Computed values

Crystal  Space group  Case  Method  Remark  Result
Cu2SrF8  I422, no. 97  mobile holes (h⁺)  r2SCAN + spin-orbit coupling  The holes are so heavy that they may hop rather than move in bands, which the calculation assumes  Seebeck coefficient at 600 K (doping 1e+18 per cm³) 841 μV/K; Seebeck coefficient at 600 K (doping 1e+19 per cm³) 642 μV/K; Seebeck coefficient at 600 K (doping 1e+20 per cm³) 444 μV/K; Seebeck coefficient at 600 K (doping 1e+21 per cm³) 246 μV/K
RbIO4  I41/a  -  r²SCAN  -  mean Bader charge (Rb) 0.91 e; mean Bader charge (I) 3.39 e; mean Bader charge (O) -1.08 e
AlZnON  Pca21, no. 29  -  r²SCAN  -  static dielectric constant 8.7
CaAl2(CO3)2(OH)4·4H2O  P-1, no. 2  -  r2SCAN+rVV10  -  electron effective mass 0.70 electron masses
Bi2Sc2Ca2P  I4/mmm, no. 139  -  r2SCAN+rVV10  -  states at the Fermi level per eV per atom of its element (Ca 3d) 0.37; states at the Fermi level per eV per atom of its element (Sc 3d) 1.41; states at the Fermi level per eV per atom of its element (Bi 6s) 0.010; states at the Fermi level per eV per atom of its element (Bi 6p) 0.059; states at the Fermi level per eV per atom of its element (P 3p) 0.077
PbScO2Cl  I4mm, no. 107  -  SevenNet-l3i5 (machine-learned potential)  without LO-TO splitting  highest zone-center phonon 494 cm⁻¹
LaErO3  Pnma  at 300 K  r²SCAN  -  cubic forces at classical thermal displacements percent of harmonic 15; four phonon percent of heat carrying phonons scattering 23; tunnelling percent of conductivity 22
Y4GeAs3  Pm-3m, no. 221  -  r²SCAN  -  bulk modulus 79 GPa
TiW3Nb2C6  P4mm, no. 99  -  SG4  -  theoretical band gap 0.00 eV
Zn2CuPt  I4/mmm, no. 139  -  r²SCAN  -  unscreened plasma energy of free electrons 7.56 eV; least unscreened plasma energy over polarisations 6.71 eV; lowest plasmon 15.19 eV; plasmonic quality −ε1/ε2 at 633 nm 1.3; sunlight absorbed by an opaque piece 27 %; daylight through a 10 nm film 40 %
HfSi2C3  Pmm2, no. 25  -  r²SCAN  -  formation energy -0.18 eV per atom
(100) CdHgTe2 surface  Pbam, no. 55  -  r2SCAN+rVV10  -  surface energy 0.20 J/m²
CrSc2Rb3S6  C2/m, no. 12  -  r²SCAN  -  electron mass (at 15° from [10−1]) 2.2 m_e; electron mass (along b) 3.2 m_e; electron mass (at 4° from [101]) 8.9 m_e
Ti3P-type Nb3Si  P42/n, no. 86  -  r²SCAN  -  resistivity times mean free path along worst axis 29.6 ×10⁻¹⁶ Ω m²
LaAlOSe2  P4/nmm  -  PBE0  -  theoretical smallest direct gap 2.966 eV
AuMg4Y  P-62m, no. 189  -  r²SCAN  -  nearest neighbours (Mg–Au) 2.64 Å; nearest neighbours (Y–Au) 3.07 Å
BaLiB9O15  R-3c, no. 167  r²SCAN-relaxed geometry  evGW0  -  theoretical least direct gap 9.37 eV
ScCsC2S6  R-3, no. 148  -  mBJ  doubtful  electron effective mass 1.01 electron masses
(100) ZnCu2Au surface  I-4m2, no. 119  film thickness 5.6 Å  HSEsol  doubtful: it includes the strain energy of another functional's geometry  surface energy 1.42 J/m²
Ga6In2Se7S  -  point defect I_Se (site 1 of 7) in a sheet, on 1 of 14 sublattice sites  HSE  doubtful  work function 4.36 eV
Ir2RhRuLa8  P2/m, no. 10  -  r²SCAN  -  field gradient Vzz (Ru) 3.99 ×10²¹ V/m²; field gradient's asymmetry (Ru) 0.63; quadrupole coupling size (Ru) 44.4 MHz; highest NQR line (Ru) 12.5 MHz; field gradient Vzz (Rh) 5.32 ×10²¹ V/m²; field gradient's asymmetry (Rh) 0.27
amorphous In–Te–Se (6 at.% In, 76 at.% Te and 18 at.% Se)  -  -  r2SCAN+rVV10  a learned potential made the glass  density 5.623 g/cm³; Young's modulus 20.724 GPa; mean coordination 2.463; mean bond length 2.787 Å; formation energy 0.028 eV/atom
W2Zn2Li2O9  P21/c, no. 14  NSP calculation  r²SCAN  -  volume 10.6 Å³ per atom
ZrUS4  C2/m, no. 12  -  r2SCAN+rVV10  -  exfoliation energy 15.7 meV/Å²; exfoliation energy 68 meV/atom; exfoliation energy from a better stacking 16.4 meV/Å²; layer states at Fermi level 0.32 per eV per atom
Mn3Cr(PO4)4  Pm  -  r2SCAN+U  -  energy above hull 23 meV/atom; density 3.67 g/cm³
(11-20) NiPd2Sb6 surface  P-31m, no. 162  film thickness 13.2 Å  r²SCAN  -  work function 4.69 eV
AuLaOS  Cmme, no. 67  -  r²SCAN  -  rms displacement along one axis at 298 K (La) 0.079 Å; rms displacement along one axis at 298 K (Au) 0.106 Å; rms displacement along one axis at 298 K (O) 0.087 Å; rms displacement along one axis at 298 K (S) 0.104 Å
(101) TaMgN2 surface  I41/amd, no. 141  film thickness 7.7 Å  HSEsol+SOC  -  density of states within about 0.2 eV of the Fermi level 0.114 states/eV per atom
Zn3ScCa2  Cmmm, no. 65  -  r²SCAN  -  interband ε2 (0.5 eV) 45; interband ε2 (0.75 eV) 24; interband ε2 (1 eV) 26; interband ε2 (1.25 eV) 18; interband ε2 (1.5 eV) 14; interband ε2 (2 eV) 11
Heusler SnHfRu2  Fm-3m, no. 225  -  r²SCAN  -  states at Fermi level with spin-orbit coupling 0.03 per eV per atom
Ag4Sc3Ca  P4/mmm, no. 123  -  r²SCAN  -  mean interband ε2 from 800 to 2500 nm 15
InTlIr4U4  P4/m, no. 83  -  HSE  -  density of states within about 0.2 eV of the Fermi level 0.614 states/eV per atom; spin polarisation near the Fermi level 22.48 %; largest spin moment on one atom 1.886 μB